DFT-r2SCAN predicts that ordered Hf2.5Ti0.5In (I4/mmm) has a CIE L* of 79, an a* of -2, a CIELAB b* (+ yellow, − blue) of 6 and a CIELAB chroma C* of 6.

DFT-r2SCAN predicts that Ce3B2N4 (Immm) has a CIE L* of 67, an a* of -4, a CIELAB b* (+ yellow, − blue) of 4 and a CIELAB chroma C* of 6.

DFT-r2SCAN predicts that Ba3Au4Zn7 (C2/m) has a CIE L* of 82, an a* of 1, a CIELAB b* (+ yellow, − blue) of 2 and a CIELAB chroma C* of 3.

DFT-r2SCAN predicts that Mg8Rh2Pd (C2/m) has a CIE L* of 79, an a* of 2, a CIELAB b* (+ yellow, − blue) of 0.00 and a CIELAB chroma C* of 2.

DFT-r2SCAN gives CaNiGa (P4/nmm) a CIE L* of 76, an a* of 4, a CIELAB b* (+ yellow, − blue) of 2 and a CIELAB chroma C* of 5.

DFT-r2SCAN gives Hf6Ru7Ga16 (Fm-3m) a CIE L* of 77, an a* of -3, a CIELAB b* (+ yellow, − blue) of 9 and a CIELAB chroma C* of 9.

DFT-r2SCAN gives YAg2 (I4/mmm) a CIE L* of 77, an a* of -3, a CIELAB b* (+ yellow, − blue) of -2 and a CIELAB chroma C* of 3.

DFT-r2SCAN predicts that HfZr2 (Cmcm) has a CIE L* of 83, an a* of -2, a CIELAB b* (+ yellow, − blue) of 1 and a CIELAB chroma C* of 3.

r2SCAN+rVV10 gives Ba2ScHfSe6 (Fm-3m) a CIE L* of 61, an a* of 2, a CIELAB b* (+ yellow, − blue) of -4 and a CIELAB chroma C* of 4.

r2SCAN+rVV10 predicts that Pt3RhSe8 (R-3m) has a CIE L* of 73, an a* of -2, a CIELAB b* (+ yellow, − blue) of -3 and a CIELAB chroma C* of 3.

DFT-r2SCAN gives Ba3Ga2Sn4 (C2/m) a CIE L* of 77, an a* of 0.00, a CIELAB b* (+ yellow, − blue) of -3 and a CIELAB chroma C* of 3.

DFT-r2SCAN predicts that Ni4RhPt5 (P4/mmm) has a CIE L* of 87, an a* of 1, a CIELAB b* (+ yellow, − blue) of 3 and a CIELAB chroma C* of 3.

DFT-r2SCAN predicts that MgNi4In (F-43m) has a CIE L* of 85, an a* of -2, a CIELAB b* (+ yellow, − blue) of 12 and a CIELAB chroma C* of 12.

DFT-r2SCAN gives Ag4Sn (I4/m) a CIE L* of 87, an a* of 2, a CIELAB b* (+ yellow, − blue) of 1 and a CIELAB chroma C* of 2.

DFT-r2SCAN gives CsCl-type ScPd a CIE L* of 71, an a* of 9, a CIELAB b* (+ yellow, − blue) of 27 and a CIELAB chroma C* of 29.

DFT-r2SCAN gives ThPSe (P4/nmm) a CIE L* of 57, an a* of 0.00, a CIELAB b* (+ yellow, − blue) of -9 and a CIELAB chroma C* of 9.

DFT-r2SCAN gives LaZr4Zn5 (P4/mmm) a CIE L* of 80, an a* of -2, a CIELAB b* (+ yellow, − blue) of 0.00 and a CIELAB chroma C* of 2.

DFT-r2SCAN gives ZrNb4Ru5 (P4/mmm) a CIE L* of 79, an a* of 0.00, a CIELAB b* (+ yellow, − blue) of -6 and a CIELAB chroma C* of 6.

DFT-r2SCAN predicts that ScIr2Al (Fm-3m) has a CIE L* of 82, an a* of -8, a CIELAB b* (+ yellow, − blue) of 25 and a CIELAB chroma C* of 26.

DFT-r2SCAN predicts that Ta5Nb7 (Cmmm) has a CIE L* of 74, an a* of 3, a CIELAB b* (+ yellow, − blue) of -3 and a CIELAB chroma C* of 4.

DFT-r2SCAN gives Y2PtAu (Amm2) a CIE L* of 73, an a* of 9, a CIELAB b* (+ yellow, − blue) of 3 and a CIELAB chroma C* of 9.

DFT-r2SCAN gives C14 Laves phase ZrRu2 a CIE L* of 85, an a* of 1, a CIELAB b* (+ yellow, − blue) of 3 and a CIELAB chroma C* of 3.

DFT-r2SCAN predicts that MgAg3Al3 (R-3) has a CIE L* of 76, an a* of 0.00, a CIELAB b* (+ yellow, − blue) of -11 and a CIELAB chroma C* of 11.

DFT-r2SCAN gives Mg6Cu6Zn (P6/mmm) a CIE L* of 92, an a* of -1, a CIELAB b* (+ yellow, − blue) of 1 and a CIELAB chroma C* of 1.

DFT-r2SCAN gives La8RuCu2 (C2/m) a CIE L* of 83, an a* of -1, a CIELAB b* (+ yellow, − blue) of 4 and a CIELAB chroma C* of 4.

DFT-r2SCAN predicts that YMg2Cu4 (I4/mmm) has a CIE L* of 81, an a* of 10, a CIELAB b* (+ yellow, − blue) of 2 and a CIELAB chroma C* of 10.

DFT-r2SCAN predicts that ErPdGa2 (Cmcm) has a CIE L* of 78, an a* of -1, a CIELAB b* (+ yellow, − blue) of 4 and a CIELAB chroma C* of 4.

DFT-r2SCAN predicts that Fe4CoAl (P4/mmm) has a CIE L* of 78, an a* of 0.00, a CIELAB b* (+ yellow, − blue) of 2 and a CIELAB chroma C* of 2.

DFT-r2SCAN gives Zn3Al5 (P-1) a CIE L* of 95, an a* of 0.00, a CIELAB b* (+ yellow, − blue) of 0.00 and a CIELAB chroma C* of 0.00.

DFT-r2SCAN predicts that NbPt12Zn3 (P4/mmm) has a CIE L* of 85, an a* of -1, a CIELAB b* (+ yellow, − blue) of 4 and a CIELAB chroma C* of 4.

DFT-r2SCAN gives W2RhPt (Pmm2) a CIE L* of 78, an a* of 1, a CIELAB b* (+ yellow, − blue) of -1 and a CIELAB chroma C* of 2.

r2SCAN+rVV10 predicts that 2H-niobium disulphide has a CIE L* of 63, an a* of 11, a CIELAB b* (+ yellow, − blue) of 22 and a CIELAB chroma C* of 24.